With r2SCAN, we obtain for HoRh2Sn (space group I4/mmm) a cell volume V of 141.9 Å³ and a number of atoms in the cell of 8.
Calculations on CaTbAl4 (space group R-3m) with BEEF-vdW yield a unit cell volume (hexagonal axes) of 745.6 Å³ and a number of formula units Z of 6.